Mg2Hf2Te4IBr3 (P3m1); Meep, on r2SCAN+rVV10; wire-grid extinction ratio at 193 nm 40.7 dB; wire-grid transmittance at 193 nm 27 %
rhombohedral RbTl(SO4)2 (R32); DFT (r2SCAN) (remark: has imaginary modes; without LO-TO splitting); highest zone-center phonon 1262 cm-1
Rb2Pt3S4 (Fmmm), at 600 K; r2SCAN+rVV10; median speed (heat carriers along the best direction) 1.3 km/s; median lifetime (heat carriers along the best direction) 3.6 ps
orthorhombic Ba2Al2O5 (Imma), n-type conduction; r2SCAN + spin-orbit coupling; Seebeck coefficient at 900 K (doping 1e+18 per cm³) -547 μV/K; Seebeck coefficient at 900 K (doping 1e+19 per cm³) -351 μV/K; Seebeck coefficient at 900 K (doping 1e+20 per cm³) -168 μV/K
MnAlF5 (Immm), +2.4% biaxial strain in the (100) plane; PBEsol+DMFT; largest lasting moment of a d shell in the paramagnet 4.934 μB; largest instantaneous moment of a d shell 4.940 μB
orthorhombic Ga2Se2S (Imm2), T/K = 600; r2SCAN+rVV10; median speed (heat carriers along the worst direction) 1.4 km/s; median lifetime (heat carriers along the worst direction) 16 ps
orthorhombic TbDyAg2Te4 (Cmm2); r2SCAN+rVV10 shifted to the HSE06 gap; refractive index at 589 nm (along a) 3.80; refractive index at 589 nm (along b) 3.80; refractive index at 589 nm (along c) 3.71
Y3BiO3 (C2/m), (100) surface, ending in O over YBi, from the bulk band edges; hybrid DFT (HSE06); surface electron affinity 1.97 eV
tetragonal HfAlC2 (P4/mmm), uniaxially strained by +1.2% along [001]; DFT (r2SCAN); lowest optical phonon at the zone centre (negative if imaginary) 169.7 cm⁻¹
Pm-3m KMgF3(110) on P42/mnm SnO2(100); r2SCAN+rVV10 with HSE06 band edges; valence offset (film less substrate) -2.29 eV; conduction offset (film less substrate) 4.66 eV
orthorhombic Ba(OH)I (barium hydroxide iodide) (Pnma), point defect V_I, optimal growth conditions for forming the defect; r2SCAN+rVV10 with HSE06 band edges; formation energy with Fermi level at valence band top (charge +1) -1.92 eV; formation energy with Fermi level at valence band top (charge 0) 1.92 eV; formation energy with Fermi level at valence band top (charge -1) 6.72 eV; formation energy with Fermi level at valence band top (charge -2) 12.47 eV
trigonal Bi2Mg4O9 (P-3c1), (10-13)-oriented surface; DFT (r2SCAN); surface energy 1.40 J/m2
wurtzite lanthanum mononitride; DFT (r2SCAN); static dielectric constant 17.4
I4/mmm NbPd3(101) on Pnna GeAsSe(001); r2SCAN+rVV10; shortest distance across 2.44 Å; interface dipole -1.22 eV
CaIn2GaSn (Cmcm); DFT (r2SCAN); states at the Fermi level per eV per atom of its element (Sn 5p) 0.38
tetragonal Ge3O4 (P4_2/mbc), point defect H_i; r2SCAN with HSE06 band edges; zero phonon line (electron capture at charge 0) 1.66 eV; relaxation energy (electron capture at charge 0) 0.96 eV; mean phonon energy (electron capture at charge 0) 66 meV; lower bound on the Huang Rhys factor (electron capture at charge 0) 14.6; classical barrier to nonradiative capture (electron capture at charge 0) 0.13 eV; emission peak if radiative (electron capture at charge 0) 0.70 eV
CuZnF4 (I-4); DFT (r2SCAN); hole mass (in the ab plane) 20 m_e; hole mass (along c) 32 m_e
tetragonal HfV2 (I4_122); DFT (r2SCAN); interband ε2 (0.5 eV) 72; interband ε2 (0.75 eV) 56; interband ε2 (1 eV) 45; interband ε2 (1.25 eV) 38; interband ε2 (1.5 eV) 34; interband ε2 (2 eV) 29
tetragonal Hf5FeSb2 (I4/mcm); DFT (r2SCAN); volume 20.5 Å³/atom
tetragonal Cr5Ge3 (I4/mcm), neutral point defect V_Cr, 4b position, fractional coordinates (0, 0.5, 0.25), chromium-rich conditions; DFT (r2SCAN); formation energy 0.44 eV
AgCdAlTe3 (Cm), Fe on Al's site; r2SCAN+rVV10 with HSE06 band edges; zero phonon line (electron capture at charge 0) 0.84 eV; relaxation energy (electron capture at charge 0) 0.12 eV; emission peak if radiative (electron capture at charge 0) 0.73 eV; emission width at 300 K (electron capture at charge 0) 0.18 eV
TiSi(101) film on Si(001) substrate, W on the Ti site at the interface, 1.69×10¹⁴ atoms/cm²; hybrid DFT (HSE06) (remark: an idealized interface; the same calculation in r2SCAN failed its lab check); energy relative to the main interface site (in place of Ti, in the second atomic layer of TiSi) 0.00 eV; energy relative to the main interface site (in place of Ti, in the interior of TiSi) 0.13 eV
RbKZn2As2 (P-3m1); r2SCAN+rVV10; quadrupole coupling size (K) 1.94 MHz; highest NQR line (K) 0.968 MHz; field gradient Vzz (Zn) 12.7 ×10²¹ V/m²; field gradient's asymmetry (Zn) 0.00; quadrupole coupling size (Zn) 37.5 MHz; highest NQR line (Zn) 11.3 MHz
SrTiPd2Al (I-4m2); DFT-PBEsol; volume 20.0 Å³/atom
trigonal MgSnSeTe (P3m1); rVV10; bulk modulus 26 GPa
Heusler Ru2TiSn (Fm-3m), T/K = 600; DFT (r2SCAN); median free path (heat carriers) 15 nm; median speed (heat carriers) 2.5 km/s; median lifetime (heat carriers) 6.6 ps
rhombohedral Sr4NiRe2O12 (R-3m); r2SCAN+U; quadrupole coupling size (Re) 178 MHz; highest NQR line (Re) 53.4 MHz
tetragonal MgNi15Sn4 (P4/mmm); DFT (r2SCAN); formation energy -0.11 eV/atom
hexagonal Zr2As (P-62m); DFT (r2SCAN); computed band gap 0.00 eV
orthorhombic K2InMoF6 (Pmmn); r2SCAN+U+rVV10; site moments (Mo) 1.68 μB
Rb2ZrAs2S6 (P-3); r2SCAN+rVV10; bulk modulus 35 GPa
triclinic Mg4SeSTe2 (P1); DFT (r2SCAN); energy relative to the I-4 order 14.90 meV/atom